At the SG4 level, a neutral Pt-site vacancy (V$_{\mathrm{Pt}}$) in ScHfPt (space group No. 62) (simulation box of 24 atoms) shows an average DOS within approximately ±0.4 eV of the Fermi level of 0.784 states/eV per atom.
According to r²SCAN, CsNa3Pa4O12 (space group Im-3) has an E$_{hull}$ of 28 meV atom⁻¹, a cohesion energy of 6.46 eV per atom, a mass density of 7.14 g/cm^3 and a formation enthalpy with spin-orbit coupling of -3.307 eV per atom.
According to r²SCAN+rVV10 with HSE06 band edges, a Ba-on-Li antisite defect (Ba$_{\mathrm{Li}}$) in ordered LiBaSb$_{0.5}$As$_{0.5}$ (space group No. 187) (lattice site 1a (0 0 0), growth environment most favourable for its incorporation) has a defect formation energy at mid-gap of 0.83 eV.
According to PBEsol+DMFT at 600 K with a fixed double counting, Ti$_5$Co$_2$AlC$_5$ (space group No. 123) (double counting: fixed, bands: pbesol, kelvin: 600) has a relative DMFT spectral weight of the magnetic ions at the poorer gap edge (taken as 0 for no gap or a gap set by a wide band) of 0.00 %.
At the r²SCAN+rVV10 level, AgPtTe$_4$ (space group No. 12) shows an imaginary dielectric function ε$_2$ (interband only) at 0.5 eV of 81, an imaginary dielectric function ε$_2$ (interband only) at 0.75 eV of 60, an imaginary dielectric function ε$_2$ (interband only) at 1 eV of 52, an imaginary dielectric function ε$_2$ (interband only) at 1.25 eV of 51, an imaginary dielectric function ε$_2$ (interband only) at 1.5 eV of 41 and an imaginary dielectric function ε$_2$ (interband only) at 2 eV of 21.
According to HSE, LaPtSb (space group No. 194) has a calculated E$_g$ (with SOC) of 0.00 eV.
According to r²SCAN, CaNi$_2$Zn$_{10}$ (space group No. 69) has a G of 39.2 GPa, a Young's modulus of 103 GPa, a negative ratio of transverse to axial strain of 0.32, a mass density of 7.09 g/cm^3, a bulk modulus −V(∂P/∂V) of 93.9 GPa and a universal anisotropy index A^U of 1.1.
At the r²SCAN+rVV10 level, C$_6$H$_8$Li$_2$O$_{10}$S$_2$ (space group No. 2) shows an electron occupation of the 3p subshell per sulfur atom of 1.5 and a sulfur 3p band centre (filled states only, valence band top at zero) of -7.24 eV.
At the HSE level, the (01-12) surface of MgS (space group R3m) (ending in half a plane of Mg over S, Mg and S, from the bulk band edges) shows a surface ionisation energy of 7.2 eV.
According to DFT-LDA, ZnCN$_2$ (zinc cyanamide) (space group No. 194) (remark: doubtful: it includes the strain energy of another functional's geometry) has a formation energy from the elements of -0.3 eV per atom.
According to r²SCAN+rVV10, ordered ZnTe$_{0.5}$Se$_{0.5}$ (space group No. 156) (at a temperature of 300 K) has a heat-carrier mean free path (median) of 90 nm, a median group speed of heat-conducting phonon modes of 1.9 km s⁻¹ and a median τ of heat-carrying phonons of 45 ps.
According to r²SCAN, Mg2RhSi2 (space group P4/mbm) has an imaginary dielectric function ε$_2$ (interband only) at 0.5 eV of 11, an imaginary dielectric function ε$_2$ (interband only) at 0.75 eV of 5.5, an imaginary dielectric function ε$_2$ (interband only) at 1 eV of 5.8, an imaginary dielectric function ε$_2$ (interband only) at 1.25 eV of 8.6, an imaginary dielectric function ε$_2$ (interband only) at 1.5 eV of 17 and an imaginary dielectric function ε$_2$ (interband only) at 2 eV of 16.